Computed values

CsCrV2O7 (space group #13), at 300 K
functional: r²SCAN+U
median speed (heat carriers along the worst direction): 1.5 km/s
median lifetime (heat carriers along the worst direction): 22 ps

Sr3ScCrO6 (space group #167), at 300 K
functional: r²SCAN+U
median speed (heat carriers along the best direction): 3.1 km/s
median lifetime (heat carriers along the best direction): 3.7 ps

thorium nitride iodide (ThNI) (space group #129), at 600 K
functional: r²SCAN+rVV10
median speed (heat carriers along the best direction): 1.9 km/s
median lifetime (heat carriers along the best direction): 6.6 ps

O3-potassium chromite, at 600 K
functional: r²SCAN+U
median speed (heat carriers along the best direction): 3.0 km/s
median lifetime (heat carriers along the best direction): 2.4 ps

Ba2CaAl2P4 (space group C2/m), at 300 K
functional: r²SCAN+rVV10
median speed (heat carriers along the worst direction): 1.9 km/s
median lifetime (heat carriers along the worst direction): 22 ps

Rb2PtS2 (space group #71), at 300 K
functional: r²SCAN+rVV10
median speed (heat carriers along the worst direction): 1.4 km/s
median lifetime (heat carriers along the worst direction): 14 ps

Ru(TeO3)2 (space group #14), at 600 K
functional: DFT (r2SCAN)
median speed (heat carriers along the best direction): 1.7 km/s
median lifetime (heat carriers along the best direction): 7.0 ps

ScPSe2S2 (space group #2), at 600 K
functional: r²SCAN+rVV10
median speed (heat carriers along the best direction): 1.9 km/s
median lifetime (heat carriers along the best direction): 5.7 ps

KTlO (space group #12), at 300 K
functional: r²SCAN+rVV10
median speed (heat carriers along the best direction): 1.2 km/s
median lifetime (heat carriers along the best direction): 9.5 ps

magnesium metaborate (MgB2O4) (space group #15), at 600 K
functional: DFT (r2SCAN)
median speed (heat carriers along the best direction): 4.3 km/s
median lifetime (heat carriers along the best direction): 1.7 ps

MnSb2S4 (space group #62), at 300 K
functional: DFT (r2SCAN)
median speed (heat carriers along the worst direction): 1.3 km/s
median lifetime (heat carriers along the worst direction): 32 ps

Ti2TeSe6 (space group #12), at 300 K
functional: r²SCAN+rVV10
median speed (heat carriers along the worst direction): 1.6 km/s
median lifetime (heat carriers along the worst direction): 44 ps

SrSiTeO6 (space group #149), at 300 K
functional: DFT (r2SCAN)
median speed (heat carriers along the best direction): 2.6 km/s
median lifetime (heat carriers along the best direction): 11 ps

Ba2YInSe5 (space group #36), at 600 K
functional: r²SCAN+rVV10
median speed (heat carriers along the best direction): 1.3 km/s
median lifetime (heat carriers along the best direction): 4.8 ps

SiAsTe3 (space group #148), at 300 K
functional: r²SCAN+rVV10
median speed (heat carriers along the best direction): 1.6 km/s
median lifetime (heat carriers along the best direction): 18 ps

Ba2MnO4 (space group #139), at 300 K
functional: r²SCAN+U
median speed (heat carriers along the best direction): 2.5 km/s
median lifetime (heat carriers along the best direction): 5.4 ps